First-principles data

1. Na₂GeTeO₆ (P3̄1c, No. 163): r²SCAN net magnetic moment 0.00 μB/formula unit
2. Nb4Mn3Fe (Pmmm): r²SCAN (remark: other calculations of this phase find no net moment) net magnetic moment 1.19 μB/formula unit